Calculated properties

| Formula | Space group | Theory | Remark | Result | experiment |
|---|---|---|---|---|---|
| CeH₂CP₂O₆ | C2/m | r2SCAN+U | - | high-frequency edge of the phonon DOS 3081 1/cm; frequency of the highest longitudinal optical (LO) mode at the Γ point 3081 1/cm; mean vibrational frequency 688 1/cm; Debye temperature from the mean phonon frequency 1319 K; widest gap in the phonon density of states 1610 1/cm; energy of zero-point lattice vibrations 127.9 meV atom⁻¹ | - |
| TiGeO₄ | I-4m2 | DFT-r2SCAN | - | high-frequency edge of the phonon DOS 846 1/cm; frequency of the highest longitudinal optical (LO) mode at the Γ point 846 1/cm; mean vibrational frequency 423 1/cm; Debye temperature from the mean phonon frequency 812 K; widest gap in the phonon density of states 10 1/cm; energy of zero-point lattice vibrations 78.7 meV atom⁻¹ | - |
| AgZn2BO4 | I-42m | DFT-r2SCAN | - | high-frequency edge of the phonon DOS 972 1/cm; frequency of the highest longitudinal optical (LO) mode at the Γ point 972 1/cm; mean vibrational frequency 403 1/cm; Debye temperature from the mean phonon frequency 773 K; widest gap in the phonon density of states 152 1/cm; energy of zero-point lattice vibrations 74.9 meV atom⁻¹ | - |
| strontium lutetium oxide | Cmcm | DFT-r2SCAN | - | high-frequency edge of the phonon DOS 627 1/cm; frequency of the highest longitudinal optical (LO) mode at the Γ point 627 1/cm; mean vibrational frequency 284 1/cm; Debye temperature from the mean phonon frequency 545 K; widest gap in the phonon density of states 8 1/cm; energy of zero-point lattice vibrations 52.9 meV atom⁻¹ | - |
| InCr(BO₃)₂ | R-3 | r2SCAN+U | - | high-frequency edge of the phonon DOS 1373 1/cm; frequency of the highest longitudinal optical (LO) mode at the Γ point 1373 1/cm; mean vibrational frequency 551 1/cm; Debye temperature from the mean phonon frequency 1057 K; widest gap in the phonon density of states 280 1/cm; energy of zero-point lattice vibrations 102.5 meV atom⁻¹ | - |
| TlSc₂F₇ | Cmmm | DFT-r2SCAN | - | high-frequency edge of the phonon DOS 607 1/cm; frequency of the highest longitudinal optical (LO) mode at the Γ point 605 1/cm; mean vibrational frequency 258 1/cm; Debye temperature from the mean phonon frequency 494 K; widest gap in the phonon density of states 0 1/cm; energy of zero-point lattice vibrations 47.9 meV atom⁻¹ | - |
| Ba₂YFe₃O₈ | P4/mmm | r2SCAN+U | - | high-frequency edge of the phonon DOS 712 1/cm; mean vibrational frequency 301 1/cm; Debye temperature from the mean phonon frequency 578 K; widest gap in the phonon density of states 0 1/cm; energy of zero-point lattice vibrations 56.1 meV atom⁻¹; cv at 298 K 0.435 J g⁻¹ K⁻¹ | - |
| SrLaFeSnO6 | Pc | r2SCAN+U | - | high-frequency edge of the phonon DOS 703 1/cm; frequency of the highest longitudinal optical (LO) mode at the Γ point 703 1/cm; mean vibrational frequency 308 1/cm; Debye temperature from the mean phonon frequency 590 K; widest gap in the phonon density of states 58 1/cm; energy of zero-point lattice vibrations 57.2 meV atom⁻¹ | - |
| layered antiperovskite Na₄OI₂ | - | DFT-r2SCAN | - | high-frequency edge of the phonon DOS 424 1/cm; frequency of the highest longitudinal optical (LO) mode at the Γ point 424 1/cm; mean vibrational frequency 156 1/cm; Debye temperature from the mean phonon frequency 300 K; widest gap in the phonon density of states 29 1/cm; energy of zero-point lattice vibrations 29.1 meV atom⁻¹ | - |
| HgIn₂Te₂ | P2₁/m | r2SCAN+rVV10 | - | high-frequency edge of the phonon DOS 136 1/cm | - |
| M'-yttrium tantalate | P2/c | DFT-r2SCAN | - | high-frequency edge of the phonon DOS 832 1/cm; frequency of the highest longitudinal optical (LO) mode at the Γ point 832 1/cm; mean vibrational frequency 367 1/cm; Debye temperature from the mean phonon frequency 705 K; widest gap in the phonon density of states 0 1/cm; energy of zero-point lattice vibrations 68.3 meV atom⁻¹ | - |
| NaVO₂F₂ | P2₁ | DFT-r2SCAN | - | high-frequency edge of the phonon DOS 1095 1/cm; frequency of the highest longitudinal optical (LO) mode at the Γ point 1093 1/cm; mean vibrational frequency 341 1/cm; Debye temperature from the mean phonon frequency 654 K; widest gap in the phonon density of states 121 1/cm; energy of zero-point lattice vibrations 63.4 meV atom⁻¹ | - |
| Ag₃GeP₇ | P2₁/m | DFT-r2SCAN | - | high-frequency edge of the phonon DOS 478 1/cm; mean vibrational frequency 236 1/cm; Debye temperature from the mean phonon frequency 454 K; widest gap in the phonon density of states 34 1/cm; energy of zero-point lattice vibrations 44.0 meV atom⁻¹; cv at 298 K 0.391 J g⁻¹ K⁻¹ | - |
| monoclinic InPO₄·2H₂O | - | DFT-r2SCAN | - | high-frequency edge of the phonon DOS 3464 1/cm; frequency of the highest longitudinal optical (LO) mode at the Γ point 3464 1/cm; mean vibrational frequency 865 1/cm; Debye temperature from the mean phonon frequency 1659 K; widest gap in the phonon density of states 1463 1/cm; energy of zero-point lattice vibrations 160.8 meV atom⁻¹ | - |
| Ba₄As₂S | I-42d | r2SCAN+rVV10 | - | high-frequency edge of the phonon DOS 207 1/cm; frequency of the highest longitudinal optical (LO) mode at the Γ point 207 1/cm; mean vibrational frequency 102 1/cm; Debye temperature from the mean phonon frequency 195 K; widest gap in the phonon density of states 0 1/cm; energy of zero-point lattice vibrations 18.9 meV atom⁻¹ | - |
| La₂Ni₃ | Cmce | DFT-r2SCAN | - | high-frequency edge of the phonon DOS 232 1/cm | - |
| CuCr2S4 | Fd-3m | DFT-r2SCAN | - | high-frequency edge of the phonon DOS 384 1/cm; mean vibrational frequency 236 1/cm; Debye temperature from the mean phonon frequency 453 K; widest gap in the phonon density of states 30 1/cm; energy of zero-point lattice vibrations 44.0 meV atom⁻¹; cv at 298 K 0.524 J g⁻¹ K⁻¹ | - |
| t-tellurium | - | r2SCAN+rVV10 | - | high-frequency edge of the phonon DOS 149 1/cm; mean vibrational frequency 88 1/cm; Debye temperature from the mean phonon frequency 169 K; widest gap in the phonon density of states 21 1/cm; energy of zero-point lattice vibrations 16.4 meV atom⁻¹; cv at 298 K 0.192 J g⁻¹ K⁻¹ | Debye temperature 153 K (low-temperature value) |
| MgNbOsAl | F-43m | DFT-r2SCAN | - | high-frequency edge of the phonon DOS 399 1/cm; mean vibrational frequency 233 1/cm; Debye temperature from the mean phonon frequency 448 K; widest gap in the phonon density of states 35 1/cm; energy of zero-point lattice vibrations 43.4 meV atom⁻¹; cv at 298 K 0.265 J g⁻¹ K⁻¹ | - |
| CaAl2Ge2O8 | P-3 | DFT-r2SCAN | - | high-frequency edge of the phonon DOS 1152 1/cm; frequency of the highest longitudinal optical (LO) mode at the Γ point 1152 1/cm; mean vibrational frequency 435 1/cm; Debye temperature from the mean phonon frequency 835 K; widest gap in the phonon density of states 145 1/cm; energy of zero-point lattice vibrations 80.9 meV atom⁻¹ | - |
| MgCd₃S₄ | P-43m | r2SCAN+rVV10 | - | high-frequency edge of the phonon DOS 371 1/cm; frequency of the highest longitudinal optical (LO) mode at the Γ point 369 1/cm; mean vibrational frequency 194 1/cm; Debye temperature from the mean phonon frequency 372 K; widest gap in the phonon density of states 55 1/cm; energy of zero-point lattice vibrations 36.1 meV atom⁻¹ | - |
| NiPtS₄ | P2/m | r2SCAN+rVV10 | may be too low, without LO-TO splitting | high-frequency edge of the phonon DOS 374 1/cm | - |
| CuNiInF₆ | P-31c | r2SCAN+U | may be too low, without LO-TO splitting | high-frequency edge of the phonon DOS 450 1/cm | - |
| AgMg₂InSe₄ | I-42m | r2SCAN+rVV10 | - | high-frequency edge of the phonon DOS 316 1/cm; frequency of the highest longitudinal optical (LO) mode at the Γ point 316 1/cm; mean vibrational frequency 158 1/cm; Debye temperature from the mean phonon frequency 303 K; widest gap in the phonon density of states 36 1/cm; energy of zero-point lattice vibrations 29.4 meV atom⁻¹ | - |
| Cu₂MnAlTe₄ | I-42m | r2SCAN+rVV10 | - | high-frequency edge of the phonon DOS 311 1/cm; mean vibrational frequency 143 1/cm; Debye temperature from the mean phonon frequency 274 K; widest gap in the phonon density of states 79 1/cm; energy of zero-point lattice vibrations 26.5 meV atom⁻¹; cv at 298 K 0.264 J g⁻¹ K⁻¹ | - |
| SrCa₃Te₄ | Cmmm | r2SCAN+rVV10 | - | high-frequency edge of the phonon DOS 222 1/cm; frequency of the highest longitudinal optical (LO) mode at the Γ point 222 1/cm; mean vibrational frequency 119 1/cm; Debye temperature from the mean phonon frequency 228 K; widest gap in the phonon density of states 0 1/cm; energy of zero-point lattice vibrations 22.1 meV atom⁻¹ | - |
| K₃Ni(CO₃)(PO₄) | Pmmn | r2SCAN+U | - | high-frequency edge of the phonon DOS 1587 1/cm; frequency of the highest longitudinal optical (LO) mode at the Γ point 1584 1/cm | - |
| Ca₂MgSn₃Te₆ | C2/m | r2SCAN+rVV10 | - | high-frequency edge of the phonon DOS 225 1/cm; frequency of the highest longitudinal optical (LO) mode at the Γ point 225 1/cm; mean vibrational frequency 99 1/cm; Debye temperature from the mean phonon frequency 191 K; widest gap in the phonon density of states 0 1/cm; energy of zero-point lattice vibrations 18.5 meV atom⁻¹ | - |
| SmCrTeO₆ | P-31c | r2SCAN+U | - | high-frequency edge of the phonon DOS 741 1/cm; mean vibrational frequency 390 1/cm; Debye temperature from the mean phonon frequency 749 K; widest gap in the phonon density of states 68 1/cm; energy of zero-point lattice vibrations 72.6 meV atom⁻¹; cv at 298 K 0.385 J g⁻¹ K⁻¹ | - |
| BaMnPtO₆ | P312 | DFT-r2SCAN | - | high-frequency edge of the phonon DOS 673 1/cm; mean vibrational frequency 360 1/cm; Debye temperature from the mean phonon frequency 690 K; widest gap in the phonon density of states 56 1/cm; energy of zero-point lattice vibrations 66.9 meV atom⁻¹; cv at 298 K 0.351 J g⁻¹ K⁻¹ | - |
| orthorhombic BaZn₂As₂ | - | DFT-r2SCAN | - | high-frequency edge of the phonon DOS 229 1/cm; frequency of the highest longitudinal optical (LO) mode at the Γ point 229 1/cm; mean vibrational frequency 132 1/cm; Debye temperature from the mean phonon frequency 252 K; widest gap in the phonon density of states 0 1/cm; energy of zero-point lattice vibrations 24.5 meV atom⁻¹ | - |
| BaAlGeF | P4/nmm | DFT-r2SCAN | may be too low, without LO-TO splitting | high-frequency edge of the phonon DOS 335 1/cm | - |